formula & space group & functional & result \\
\hline
Mg$_2$Y$_2$HgAu$_3$ & I4mm & HSE12s & volume of the conventional unit cell 340.7 Å³; number of formula units Z 2; volume per atom 21.29 Å³ \\
HfSe & P$\bar{6}$m2 & PET-OMAD-S (machine-learned potential) & volume of the conventional unit cell 37.57 Å³; number of atoms in the cell 2 \\
Ga$_2$AlP$_3$ & I$\bar{4}$m2 & TM & volume of the conventional unit cell (Z = 2) 241.4 Å³ \\
TiVCu$_2$ & P4/nmm & DFT-r2SCAN & volume of the conventional unit cell (8 atoms) 106.0 Å³; volume per atom 13.25 Å³ \\
Ti$_3$Tc$_2$Zn & P4/mmm & r2SCAN+rVV10 & volume of the conventional unit cell (Z = 1) 89.58 Å³ \\
Ti$_2$Hg & I4/mmm & DFT-r2SCAN & volume of the conventional unit cell (6 atoms) 108.3 Å³ \\
CsKLi4AsP & Pmm2 & DFT (LDA) & volume of the conventional unit cell 182.1 Å³; number of formula units Z 1 \\
Cs$_3$KH$_4$ & Pm$\bar{3}$m & DFT-PBEsol & volume of the conventional unit cell 232.1 Å³; number of formula units Z 1 \\